Computed values

r²SCAN+U gives CoRh3O6 in R3 a volume per atom of 10.4 Å³/atom.

r²SCAN+rVV10 gives Bi$_{2}$CuMnSe$_{5}$ in Cmc2$_{1}$ a compression modulus of 27 GPa.

r2SCAN gives BaPt$_{3}$Ag$_{2}$ in P6/mmm a formation enthalpy of -0.47 eV per atom.

HSE06+D3 gives ZrTeSe$_{4}$ in C2/m ((100) biaxial strain, ε = +3%) a volume per atom of 28.2 Å³/atom.

PBEsol gives CaMgCu(10-10) in P-62m (film thickness 6.5 Å) a surface energy per unit area of 0.86 J/m2.

r²SCAN+U predicts that PaPuMoO$_{6}$ in P-31c has a valence band edge splitting ΔE$_{v}$ between spin channels of 1.46 eV and an E$_{CBM}$(opposite spin) − E$_{CBM}$ of 1.05 eV.

r²SCAN+rVV10 shifted to the HSE06 gap gives C$_{2}$H$_{5}$N$_{4}$O$_{3}$PZn in C2/c a n(589 nm) nearly ⊥ bc of 1.52, a RI at 589 nm (8° from the c axis) of 1.66 and a RI at 589 nm (along b) of 1.89.

r2SCAN predicts that Ca$_{3}$CeNp$_{2}$N$_{6}$ in C2/m has a Ce 5d orbital occupancy per atom of 1.7, a centre of gravity of the occupied Ce 5d states with respect to the top of the valence band of -2.95 eV, a Ce 4f orbital occupancy per atom of 0.9, a centre of gravity of the occupied Ce 4f states with respect to the top of the valence band of -1.80 eV, a Np 6d orbital occupancy per atom of 1.7 and a centre of gravity of the occupied Np 6d states with respect to the top of the valence band of -3.08 eV.

HSE06 gives Pd in place of W at the interface of WSi2(110) on Si(111) (1.95×10¹⁴ per cm²) (remark: another sort of site lies lower; the contact is strongly strained; an idealized interface; the same calculation in r2SCAN failed its lab check) an energy of the Si-site substitutional defect in the first atomic layer on the WSi$_{2}$ side, relative to the primary interface site of -1.30 eV, an energy for W-site substitution in the second WSi$_{2}$ atomic layer with respect to the main interfacial site of 0.00 eV and an energy at the W site in bulk WSi$_{2}$ relative to the main interface site of 1.28 eV.

r²SCAN+U+rVV10 predicts that Fr3FeBr5 in Ibam has a volume per atom of 39.8 Å³/atom.

r2SCAN predicts that Sc$_{3}$CoRu$_{2}$ in Cmmm has a magnetic moment per atom of 0.00 μB per atom.

r²SCAN+rVV10 predicts that Ba2ZnBiP in P21/m (at 300 K) has a lattice component of thermal conductivity (κ$_{l}$) of 1.6 W/(m K), a lattice thermal conductivity κ$_{pure}$ of isotopically pure material of 1.6 W/(m K), a lattice thermal conductivity of a polycrystal with 100 nm grains of 1.1 W/(m K), a phonon thermal diffusivity D$_{ph}$ of 1.4 mm²/s, an isochoric heat capacity Cv of 1.16 MJ/(m³ K) and an anharmonic phonon line width in % of frequency (heat-capacity-weighted average) of 1.7.

HSEsol predicts that Cd$_{16}$Zn$_{15}$InPTe$_{31}$ in Cm has a magnetic moment per atom of 0.00 μB per atom.

r²SCAN+rVV10 gives PdGeSe$_{3}$ in C2/m an electron DOS mass m$_{de}$ of 0.69 m₀, an effective DOS N$_{c}$ (T = 300 K) of 1.4e+19 cm⁻³, an energy of the next conduction band above the lowest one of 0.21 eV, a valence-band hole effective mass of 0.99 m₀, a m$_{h}$* (DOS) of 1.2 m₀ and an effective density of states for holes at T = 300 K of 3.4e+19 cm⁻³.

HSE06 predicts that Y$_{2}$ZrP$_{3}$ in I4/mmm ((001) biaxial strain, ε = +0.5%) (remark: without LO-TO splitting) has a maximum zone-center phonon frequency (no LO-TO splitting) of 342 cm⁻¹.

r2SCAN gives RuIr$_{2}$Ga$_{3}$ in Cmmm (remark: metallic, and in good metals electrons carry most of the heat) a Pugh ratio (K/G) of 2.37, a longitudinal wave speed c$_{L}$ of 5.19 km s⁻¹, a transverse sound velocity of 2.70 km s⁻¹, a Debye-averaged speed of sound of 3.02 km s⁻¹, a Debye temperature θ$_{D}$ of 376 K and a glass limit of κ$_{lat}$ of 1.0 W/(m K).

r2SCAN predicts that CaLa5Sn3 in Pnma has a formation enthalpy of -0.71 eV per atom.

r²SCAN with HSE06 band edges gives B on Si's site in RbAlSiO4 in Pna21 (remark: further charges may be stable) a zero-phonon energy for electron capture at a centre of charge 0 of 3.45 eV, a reorganization energy for electron capture by the q = 0 defect of 1.40 eV, an average vibrational quantum for electron capture by a centre of charge 0 of 90 meV, a configuration-coordinate crossing-point barrier for electron capture by the 0 charge state of 0.75 eV, a luminescence peak if a centre of charge 0 captures an electron radiatively of 2.05 eV and a FWHM at 300 K of the luminescence from electron capture by a centre of charge 0 of 0.86 eV.

r2SCAN gives FeNi$_{3}$ in C2/m a CIELAB lightness L* of 84, a colour parameter a* of 0.00, a CIE b* of 1 and a chroma C* of 1.

r²SCAN with HSE06 band edges gives Si vacancy in 8H-SiC in P63mc (site 2b at 1/3 2/3 0.12, in the growth that favours it most) an E$_{form}$ at the VBM (q = -4) of 17.20 eV.

r2SCAN predicts that ZrMn$_{6}$AlSn$_{5}$ in P-6m2 (remark: metallic, and in good metals electrons carry most of the heat) has a Pugh ratio (K/G) of 1.24, a longitudinal wave speed c$_{L}$ of 4.52 km s⁻¹, a transverse sound velocity of 2.82 km s⁻¹, a Debye-averaged speed of sound of 3.11 km s⁻¹, a Debye temperature θ$_{D}$ of 352 K and a glass limit of κ$_{lat}$ of 0.82 W/(m K).

r2SCAN predicts that the (010) surface of Mg2CuNiGe2 in Ibam (18.5 Å film) has an average nearest-neighbor distance ⟨d$_{NN}$⟩ of 2.530 angstrom, a separation of the film's two opposite outermost atomic planes of 16.03 angstrom and a minimum atomic pair distance r$_{min}$ of 2.405 angstrom.

r2SCAN predicts that Rb$_{2}$Pd$_{3}$S$_{4}$ in Fmmm (600 K) has a cubic anharmonicity of the forces at classical thermal amplitudes as a percentage of the harmonic term of 30, a percent 4-phonon contribution to τ⁻¹ of heat-carrying phonons of 27 and a tunnelling contribution as a percentage of thermal conductivity of 11.

r2SCAN gives LaPtAl$_{6}$ in P4/mmm an imaginary part of the interband dielectric function at 0.5 eV of 45, an imaginary part of the interband dielectric function at 0.75 eV of 43, an imaginary part of the interband dielectric function at 1 eV of 33, an imaginary part of the interband dielectric function at 1.25 eV of 29, an imaginary part of the interband dielectric function at 1.5 eV of 26 and an imaginary part of the interband dielectric function at 2 eV of 23.

r²SCAN+rVV10 predicts that the 151Eu Mössbauer parameters of C$_{7}$H$_{4}$EuO$_{5}$P in Pna2$_{1}$ has a δ$_{IS}$ (Eu, rel. to EuF$_{3}$) of 1.1 mm/s.

r²SCAN+U gives Hf$_{2}$V$_{2}$O$_{9}$ in Cmce (temperature: 300) a phonon thermal conductivity κ$_{ph}$ in the direction where it is highest, from the Boltzmann equation with r2SCAN+U at 300 K of 3.75 W/(m K), a r2SCAN+U BTE mean phonon thermal conductivity at 300 K neglecting phonon-isotope scattering of 3.33 W/(m K), a r2SCAN+U BTE 4ph share of heat-carrying phonon scattering at T = 300 K of 16.1 %, a Λ$_{50}$ (r2SCAN+U phonon BTE, 300 K) of 19.3 nm, a BTE-calculated LTC along the a axis at 300 K using r2SCAN+U of 3.75 W/(m K) and a lattice contribution to the thermal conductivity along b at 300 K (Peierls–Boltzmann equation, r2SCAN with a Hubbard U correction) of 3.30 W/(m K).

r2SCAN predicts that V6Cr2Ga in C2/m has a 44 component of the elastic stiffness tensor in Voigt notation of 74.3 GPa, a 55 component of the elastic stiffness tensor in Voigt notation of 62.9 GPa, a 66 component of the elastic stiffness tensor in Voigt notation of 66.6 GPa, a 15 component of the elastic stiffness tensor in Voigt notation of -0.2 GPa, a 25 component of the elastic stiffness tensor in Voigt notation of 5.9 GPa and a 35 component of the elastic stiffness tensor in Voigt notation of 21.1 GPa.

r2SCAN gives MgScCo$_{3}$Ni in R3m a theoretical density of 6.325 g/cc, an average nearest-neighbor distance ⟨d$_{NN}$⟩ of 2.522 angstrom, a unit-cell edge length a of 4.746 angstrom, a length of lattice vector c of 12.30 angstrom, a Ni–neighbour distance averaged over the 6 closest atoms of 2.466 angstrom and a Co–neighbour distance averaged over the 6 closest atoms of 2.404 angstrom.

r²SCAN+rVV10 gives LiPbBiCl$_{6}$ in P-31c a Li–Cl nearest-neighbor distance of 2.56 angstrom, a Bi–Cl nearest-neighbor distance of 2.71 angstrom and a Pb–Cl nearest-neighbor distance of 2.89 angstrom.

HISS gives AcScTeO$_{6}$(11-20) in P312 (film thickness 5.4 Å) a conduction band minimum below the vacuum level of 3.38 eV.

r2SCAN gives ScHf$_{2}$Zn$_{3}$ in P4/mmm an imaginary part of the interband dielectric function at 0.5 eV of 17, an imaginary part of the interband dielectric function at 0.75 eV of 17, an imaginary part of the interband dielectric function at 1 eV of 22, an imaginary part of the interband dielectric function at 1.25 eV of 27, an imaginary part of the interband dielectric function at 1.5 eV of 28 and an imaginary part of the interband dielectric function at 2 eV of 23.

r²SCAN+U gives BiCo$_{4}$O$_{8}$ in C2/m a compression modulus of 130 GPa.